Computed values

r²SCAN run on ordered In₀.₅Ga₁.₅O₃ (space group P-1, no. 2) finished: mean linear thermal expansion (100 K) = 1.3 ppm/K, mean linear thermal expansion (200 K) = 3.6 ppm/K, mean linear thermal expansion (300 K) = 5.0 ppm/K, mean linear thermal expansion (400 K) = 5.8 ppm/K, mean linear thermal expansion (500 K) = 6.3 ppm/K, mean linear thermal expansion (700 K) = 6.7 ppm/K